First-principles data

According to r²SCAN with HSE06 band edges, Sb on Mg's site in Ba3MgSb2O9 (P63/mmc) (in the growth that favours it most) (remark: further charges may be stable) has a charge-state +3 formation energy (EF at the VB maximum) of -6.99 eV, a charge-state +2 formation energy (EF at the VB maximum) of -4.18 eV and a charge-state +1 formation energy (EF at the VB maximum) of -1.64 eV.